Compound; Space group; Case; Method; Remark; Result
NaCa₂InCl₆; R3; -; HSE06; -; computed smallest direct gap 4.513 eV
cesium hexachlorocerate(IV) (Cs₂CeCl₆); P3̄m1; electrons; r2SCAN + SOC; "The undoped crystal's own electrons and holes change the coefficient by 10 μV/K or more up to 10¹⁹ per cm³ at 900 K, and the second set's often at heavier doping and lower temperature too. Those values, of which some even have their sign reversed, hang on the gap, and on giving electrons and holes the same relaxation time. r2SCAN usually makes a gap too narrow. HSE06 gives these bands a gap of 3.09 eV; The electrons are so heavy that they may hop rather than move in bands, which the calculation assumes"; Seebeck coefficient at 300 K (doping 1e+18 per cm³) -774 μV/K
Zr₂VAl₃; R3̄m; -; HSE06; -; lowest optical phonon at the zone centre (negative if imaginary) 137.7 cm⁻¹
MgFeRhIr; F4̄3m; -; r2SCAN; -; "unscreened plasma energy of free electrons 5.17 eV; lowest plasmon 16.83 eV; sunlight absorbed by an opaque piece 40 %; daylight through a 10 nm film 15 %; mean interband ε2 from 800 to 2500 nm 20"
SPF₃; Pnma; -; B1WC; -; computed band gap 4.26 eV
vertical SnS₂/MgAl₂S₄ heterostructure of monolayers; -; -; r2SCAN+rVV10 with HSE06 band edges; this method failed a lab check: barrier for holes; hole barrier from the lower sheet into the upper 1.44 eV
ZnMnP₂O₇; P1̄; -; r2SCAN+U; -; "nearest neighbours (P–O) 1.52 Å; nearest neighbours (Zn–O) 2.05 Å; nearest neighbours (Mn–O) 2.10 Å"
Zr4FeAg; P4/mcc; -; r2SCAN; -; density of states within about 0.4 eV of the Fermi level 1.065 states/eV per atom
SrRhPdSb₂; P4/nmm; -; r2SCAN; -; states at the Fermi level 0.48 per eV per atom
Te₂Se; P6₃mc; holes; r2SCAN + SOC; The undoped crystal's own electrons and holes change the coefficient by 10 μV/K or more up to 10¹⁹ per cm³ at 600 K and up to 10²⁰ at 900 K, and the second set's often at heavier doping and lower temperature too. Those values, of which some even have their sign reversed, hang on the gap, and on giving electrons and holes the same relaxation time. r2SCAN usually makes a gap too narrow. HSE06 gives these bands a gap of 0.41 eV; "Seebeck coefficient at 900 K (doping 1e+18 per cm³) -25 μV/K; Seebeck coefficient at 900 K (doping 1e+19 per cm³) 57 μV/K; Seebeck coefficient at 900 K (doping 1e+20 per cm³) 313 μV/K; Seebeck coefficient at 900 K (doping 1e+21 per cm³) 165 μV/K"
maricite sodium nickel phosphate; Pnma; -; r2SCAN+U; has imaginary modes; "most imaginary phonon frequency -49 cm-1; highest phonon frequency 1157 cm-1; highest longitudinal phonon frequency at gamma 1157 cm-1"
Sr3N2; Ia-3; -; HSE06; -; computed band gap 1.21 eV
BaSrSb; F4̄3m; -; r2SCAN+rVV10; -; states at Fermi level with spin-orbit coupling 0.52 per eV per atom
MnPd6Ge; P4/mmm; -; r2SCAN; -; "log moment slope with log volume 0.35; hydrostatic bulk modulus 168 GPa"
CoNi₃Si₈; P4/mmm; -; r2SCAN; -; computed band gap 0.00 eV
BiRhO₃; Pnma; -; HSE06 + SOC; -; undoped Seebeck coefficient with scattering by density of states (900 K) -534 μV/K
Zn2Ga5Al5; C2/m; -; r2SCAN; -; "states at the Fermi level per eV per atom of its element (Zn 3d) 0.013; states at the Fermi level per eV per atom of its element (Ga 4s) 0.10; states at the Fermi level per eV per atom of its element (Ga 4p) 0.27; states at the Fermi level per eV per atom of its element (Al 3p) 0.27"
Ti₃Te₂Se₂; C2/m; -; r2SCAN; -; "plasma frequency 1.81 eV; rms Fermi velocity 2.50 ×10⁵ m/s; resistivity times mean free path 40.4 ×10⁻¹⁶ Ω m²; lowest plasma frequency 1.20 eV; highest plasma frequency 2.56 eV; resistivity times mean free path along best axis 22.0 ×10⁻¹⁶ Ω m²"
V₆CrAl; Amm2; -; r2SCAN; -; "electrons per atom (filled shells, V 3d) 4.0; band centre from the Fermi level (filled shells, V 3d) -1.42 eV; electrons per atom (filled shells, Cr 3d) 5.2; band centre from the Fermi level (filled shells, Cr 3d) -1.55 eV; electrons per atom (filled shells, Al 3p) 2.6; band centre from the Fermi level (filled shells, Al 3p) -2.76 eV"
Gd₂ZnO₄; C2/m; -; r2SCAN; -; distance to the next valence band of its spin 0.02 eV
Sr₄Hf₃O₁₀; Cmce; -; r2SCAN; -; "electron mass (along a) 0.58 m_e; electron mass (along c) 0.88 m_e; electron mass (along b) 1.7 m_e"
CsMg2Cl5; C2; -; PET-OMat-S (machine-learned potential); -; bulk modulus 5 GPa
Ca2RhZn3; R-3m; -; r2SCAN; metallic, and in good metals electrons carry most of the heat; "electronic thermal conductivity by Wiedemann Franz at 300 K 28 W/(m K); bulk over shear modulus 2.23; longitudinal sound speed 4.57 km/s; transverse sound speed 2.42 km/s; mean sound speed 2.70 km/s; Debye temperature 304 K; minimum lattice thermal conductivity 0.75 W/(m K)"
Ti3PO2; P-3m1; -; r2SCAN; -; "reflectance (450 nm) 56 %; reflectance (550 nm) 65 %; reflectance (633 nm) 69 %; reflectance (650 nm) 69 %"
Y2ScInC; P4/mmm; -; r2SCAN; -; bulk modulus 89 GPa
aluminum selenide (Al₂Se₃); Pna2₁; -; HSE06; -; "onset of strong absorption (10 per μm) 3.045 eV; reflectance at 589 nm 24.79 %; refractive index at 589 nm 2.982; extinction coefficient at 589 nm 0.053; refractive index at 193 nm 2.574; extinction coefficient at 193 nm 2.148"
Sc₂Pd₉Ag; P4/mmm; -; r2SCAN; -; "permittivity at 633 nm (ε1) 9.9; permittivity at 633 nm (ε2) 19"
Ba2MgMoO6; Fm-3m; O vacancy; r2SCAN with HSE06 band edges; further charges may be stable; "transition level above valence band (+2/+1) 2.48 eV; transition level below conduction band (+2/+1) 0.98 eV"
BaYGe; Pnma; (201) surface plane; r2SCAN; -; work function 2.70 eV
AlAsO4; P3121; electrons; r2SCAN + SOC; -; "highest power factor over relaxation time (300 K) 2.9 ×10¹⁰ W/(m K² s); highest power factor over relaxation time (600 K) 8.1 ×10¹⁰ W/(m K² s); highest power factor over relaxation time (900 K) 14 ×10¹⁰ W/(m K² s)"
Co₂Rh₃; C2/m; -; r2SCAN; metallic, and in good metals electrons carry most of the heat; "bulk over shear modulus 2.34; longitudinal sound speed 5.59 km/s; transverse sound speed 2.92 km/s; mean sound speed 3.27 km/s; Debye temperature 415 K; minimum lattice thermal conductivity 1.2 W/(m K)"
PdCuGa; -; (100) film, thickness of about 8 Å, with substitution of the outermost Cu by Ag; PBEsol; -; work function 4.48 eV